DFT results

* ScPSe3S in P-1, F on S's site, in the growth that favours it most: r2SCAN+rVV10 with HSE06 band edges formation energy with Fermi level at valence band top (charge +1) 0.72 eV, formation energy with Fermi level at valence band top (charge 0) 1.40 eV, formation energy with Fermi level at valence band top (charge -1) 2.44 eV
* La2YZrAs4 in P2/m, No. 10: r2SCAN+rVV10 elastic constant (C46) 24.6 GPa
* RbPaS3 in Pm-3m, F on S's site, in the growth that favours it most: r2SCAN+rVV10 with HSE06 band edges formation energy with Fermi level at valence band top (charge +1) -0.84 eV, formation energy with Fermi level at valence band top (charge 0) 0.67 eV
* CaAuZnSi2 in I-4m2, No. 119: DFT-r2SCAN states at the Fermi level 0.20 per eV per atom
* Ba2CaS3 in Immm, No. 71, (1 0 0) surface, 8.6 Å film: TASK surface ionization energy 4.0 eV
* PdCuAg2 in Pmma, No. 51: DFT-r2SCAN states at the Fermi level per eV per atom of its element (Pd 4d) 0.22, states at the Fermi level per eV per atom of its element (Cu 3d) 0.13, states at the Fermi level per eV per atom of its element (Ag 4d) 0.036
* CuAlW2O8 in P2/c, No. 13: DFT-r2SCAN elastic constant (C44) 66.8 GPa, elastic constant (C55) 93.7 GPa, elastic constant (C66) 82.3 GPa, elastic constant (C15) -5.8 GPa, elastic constant (C25) -17.6 GPa, elastic constant (C35) -15.8 GPa
* InLaPt4 in F-43m, No. 216: HSE03 density of states within about 0.2 eV of the Fermi level 0.399 states/eV per atom
* P-3m1 Er2O2Se(01-11) on F-43m BN(110): r2SCAN+rVV10 work of separation 0.95 J/m², shortest distance across 1.48 Å, interface dipole -1.05 eV
* InGa7Sn2 in Cmmm: DFT-r2SCAN field gradient Vzz (In) 6.86 ×10²¹ V/m², field gradient's asymmetry (In) 0.20, quadrupole coupling size (In) 128 MHz, highest NQR line (In) 21.3 MHz, field gradient Vzz (Sn) 2.57 ×10²¹ V/m², field gradient's asymmetry (Sn) 0.63
* VPt12Pd3 in P4/mmm, No. 123, Au incorporated on the Pt sublattice (site 3 of 5), 4.17% Au: DFT-r2SCAN lattice constant a 3.920 Å, lattice constant c 15.72 Å, mean distance from the doped site to its 12 nearest neighbours 2.814 Å, change in volume per atom 0.539 %
* LaNbPO in P4/nmm, No. 129, (1 0 0) surface, 8.0 Å film: DFT-PBEsol theoretical band gap 0.0 eV
* MgZrNiIr in F-43m, No. 216, 193Ir Mössbauer spectrum: DFT-r2SCAN isomer shift against Ir metal (Ir) 1.76 mm/s, quadrupole splitting (Ir) 0.00 mm/s
* ordered Mg0.25Zn0.75O in Cm, No. 8, (1 0 -1) surface: DFT-r2SCAN surface energy 1.2 J/m2
* In2TeO6 in P321, No. 150: DFT-HSE06 theoretical least direct gap 3.17 eV, density 6.79 g/cm³, energy above competing phases -107 meV/atom
* Sc8Te in I4/mmm, No. 139, (1 1 0) surface: DFT-r2SCAN (remark: on the Sc2Te side of (110), with the saddle 0.32 eV below the gas) barrier to splitting gaseous NH3 in r2SCAN 0.00 eV
* eta-Mn3N2 in I4/mmm, No. 139: optB86b-vdW net moment 0.0 μB/atom
* Zn0.5Cd0.5S0.1875Se0.5625Te0.25/Zn0.3125Cd0.375Mg0.3125S0.6875Se0.3125 heterojunction on a (001) InP substrate: HSE06+SOC electron barrier from the first layer into the second 0.224 eV, hole barrier from the first layer into the second 0.828 eV, theoretical first layer's gap 1.503 eV, theoretical second layer's gap 2.554 eV
* BaLa2Ge2S8 in Cc: r2SCAN+rVV10 mean electron mass 1.50 m_e
* MgCu4 in I4/m: DFT-r2SCAN bulk modulus 119 GPa
* Sr2HgO2At2 in C2/m, No. 12: DFT-HSE06 theoretical band gap 2.9 eV
* Cd6S5Se in P3m1, No. 156: B3PW91 theoretical band gap 2.1 eV
* I4/mmm K2MgH4(001) on P-4m2 InGaAs2(100) [zincblende (110)]: r2SCAN+rVV10 work of separation 0.49 J/m², shortest distance across 1.84 Å, interface dipole -3.05 eV
* CaCo2Ge2 in I4/mmm, No. 139: DFT-r2SCAN density of states within about 0.4 eV of the Fermi level 0.464 states/eV per atom
* zinc-blende CdTe in F-43m, vacancy of Cd next to interstitial H: DFT-HSE06 metastable transition level above valence band (+1/0) 0.43 eV, metastable transition level below conduction band (+1/0) 1.09 eV, metastable transition level above valence band (0/-1) 0.15 eV, metastable transition level below conduction band (0/-1) 1.36 eV
* Ca4DyO(BO3)3 in Cm, No. 8, at 300 K: DFT-r2SCAN cubic forces at classical thermal displacements percent of harmonic 14
* C8H28Cl8N4O2Sn in P-1, No. 2: DFT-HSE06 theoretical band gap 4.5 eV
* K2Cr2SiSe6 in C2/m: r2SCAN+rVV10 electron density of states mass 4.4 m_e, effective density of conduction states at 300 K 2.3e+20 per cm³, distance to the next conduction band of its spin 0.02 eV, hole mass 0.95 m_e, hole density of states mass 2.1 m_e, effective density of valence states at 300 K 7.4e+19 per cm³
* FeIrBr6 in P-31c, No. 163, at 300 K: r2SCAN+U+rVV10 cubic forces at classical thermal displacements percent of harmonic 18, four phonon percent of heat carrying phonons scattering 7, tunnelling percent of conductivity 3
* SrZn2O3 in Immm, No. 71: DFT-HSE06 theoretical least direct gap 3.65 eV, theoretical band gap with spin-orbit coupling 2.99 eV
* Mg2SnS4 in Pnma, Sn on S's site, site 8d at 0.17 0.5 0.24: r2SCAN with HSE06 band edges unpaired electrons (charge +3) 1, unpaired electrons (charge +2) 0.00, unpaired electrons (charge +1) 1, unpaired electrons (charge 0) 0.00
* NaSCN in Pnma, electrons: HSE06+SOC Seebeck coefficient at 900 K (doping 1e+18 per cm³) -790 μV/K, Seebeck coefficient at 900 K (doping 1e+19 per cm³) -591 μV/K, Seebeck coefficient at 900 K (doping 1e+20 per cm³) -394 μV/K, Seebeck coefficient at 900 K (doping 1e+21 per cm³) -201 μV/K